| Crystal | Space group | System | Functional | Result |
|---|---|---|---|---|
| TiPd5Ge | P4/mmm | - | r²SCAN | ⟨V_Bader⟩(Ti) 9.6 Å³; ⟨V_Bader⟩(Pd) 17.0 Å³; ⟨V_Bader⟩(Ge) 13.0 Å³ |
| tetragonal LiMgRbS₂ | #119 | - | MACE-MPA-0+D3(BJ) (machine-learned potential) | lowest zone-centre optic mode frequency (negative when imaginary) 60.52 cm-1 |
| trigonal Al₂Mg₂S₂Se₃ | #164 | - | r²SCAN0 | calculated band-gap energy 3.44 eV |
| hexagonal ordered Ti₂Ga₀.₅Al₀.₅N | #187 | - | HSE06 | calculated band-gap energy 0.00 eV |
| monoclinic N₃NbSr₂ | #15 | - | HSE06 | calculated band-gap energy 3.36 eV |
| hexagonal Au₃Ba₄Ge₅ | #187 | - | r²SCAN | energy above the convex hull 69 meV per atom; atomisation energy per atom 3.83 eV/atom; calculated density 7.35 g/cm^3; spin-orbit-corrected formation energy per atom -0.685 eV/atom |
| trigonal CuIn₃Ni | #156 | - | GGA-PBEsol | ΔH_f -0.10 eV/atom |
| orthorhombic barium zinc oxysulfide | #63 | - | HSE06 | ΔH_f -1.93 eV/atom |
| monoclinic La₃Pt₄Zn₄ | #12 | neutral La self-interstitial, 33-atom cell, from the pure elements | GGA-PBEsol | E_f 1.57 eV |
| rhombohedral In₆O₁₂Sb | #148 | - | r²SCAN | nearest-neighbour Sb–O distance 1.99 Å; nearest-neighbour In–O distance 2.10 Å |
| monoclinic ordered W₀.₆Mo₀.₄S₁.₂Se₀.₈ | #8 | sheet, 1 layer | rVV10 | cleavage energy 0.46 J/m² |
| rhombohedral AgAu(101̄1) slab | #166 | - | r²SCAN | surface energy γ 1.04 J/m² |
| NbC | P63/mmc | - | r²SCAN | reflectivity for light of wavelength 450 nm 42 %; reflectivity for light of wavelength 550 nm 45 %; reflectivity for light of wavelength 633 nm 55 %; reflectivity for light of wavelength 650 nm 57 % |
| Co3Pd | P63/mmc | no spin | GGA-PBEsol | density of states within about 0.2 eV of the Fermi energy 3.080 states/eV per atom |
| orthorhombic HfKS₄Y | #63 | - | r²SCAN | ΔH_f -1.96 eV/atom |
| orthorhombic Cl₇RbSn₂Tl₂ | #44 | - | r²SCAN+rVV10 | volume per atom 33.3 Å³ per atom |
| Au in Co at 550 K | - | - | r²SCAN | free energy change per solute atom on segregation from the bulk to grain boundaries -0.791 eV; strongest segregation energy -1.236 eV; solute misfit volume 6.983 Å³ |
| Ir2HfAl | P4/mmm | - | r²SCAN | reflectivity for light of wavelength 450 nm 48 %; reflectivity for light of wavelength 550 nm 44 %; reflectivity for light of wavelength 633 nm 41 %; reflectivity for light of wavelength 650 nm 41 % |
| trigonal AlCr₃O₆ | #164 | - | r²SCAN+U | mean net atomic charge of Al from Bader analysis 2.57 e; mean net atomic charge of Cr from Bader analysis 1.83 e; mean net atomic charge of O from Bader analysis -1.35 e |
| CeMg2Si2-type As₂BaPd₂ | - | - | r²SCAN | interband contribution to ε_2 at 3 eV 7.2; interband contribution to ε_2 at 5 eV 6.1 |
| monoclinic Cl₆RhTl | #5 | - | HSE06 | calculated E_g (direct) 2.96 eV; calculated E_g^SOC 2.88 eV; calculated lowest direct bandgap including spin-orbit interaction 2.96 eV |
| monoclinic copper hydrogen selenite | #14 | at 300 K | r²SCAN+rVV10 | median phonon group velocity (heat-carrying modes, κ_max direction) 1.7 km s⁻¹ |
| C6H13O3P | P21/m | - | r²SCAN+rVV10 | energy above the convex hull 32 meV per atom; atomisation energy per atom 4.41 eV/atom; calculated density 1.45 g/cm^3 |
| SrPd4Sn6 | I-42m | - | r²SCAN | interband contribution to ε_2 at 3 eV 11; interband contribution to ε_2 at 5 eV 6.1 |
| KPuSn2F8 | P-1 | - | r²SCAN+U | Pu-projected spin moment magnitude from a calculation with spin-orbit coupling 4.18 Bohr magnetons; total spin magnetic moment with spin-orbit coupling 4.86 μB per formula unit |
| monoclinic scandium metaphosphate | #9 | - | r²SCAN | frequency of the strongest IR mode 1082 cm-1; integrated intensity of the strongest infrared absorption band 1726 km/mol; total infrared absorption intensity 12608 km/mol; max. polar LO freq. 1336 cm-1 |
| hexagonal B₂Rh₆Sn₅(112̄0) slab | #189 | outermost layer a half-occupied layer of Sn, subsurface 2 Sn and, on the other side, outermost layer a half-occupied layer of Sn, subsurface Sn₂B₂ | r²SCAN | mean E_surf 1.24 J/m²; average tensile surface stress (τ_11 + τ_22)/2 0.6 N/m |
| Pb3Mg3(TeO6)(PO4)2 | P321 | - | r²SCAN | Te 5s orbital occupancy per atom 0.7; mean energy of the filled tellurium 5s states measured from the valence band edge -9.11 eV; Te 5p orbital occupancy per atom 1.2; mean energy of the filled tellurium 5p states measured from the valence band edge -5.03 eV; O 2p orbital occupancy per atom 5.1; mean energy of the filled oxygen 2p states measured from the valence band edge -2.45 eV |
| monoclinic NiO₃Rb₃ | #12 | - | HSE06 | calculated band-gap energy 2.84 eV |
| monoclinic As₃W₂ | #12 | Ni substitutional on W (6-fold site), 1 in 12 | GGA-PBEsol | substitutional energy 0.55 eV |
| Ru(0001) on top of Nb₂O₅(110) | - | - | r²SCAN+rVV10 | interface spacing 2.09 Å |
| cubic ordered Cd₀.₇₅Zn₀.₂₅S | #215 | Li substitutional on Zn | r²SCAN with HSE06 band edges | no. of unpaired e⁻ (charge +1) 0.00; no. of unpaired e⁻ (charge 0) 1; no. of unpaired e⁻ (charge -1) 0.00 |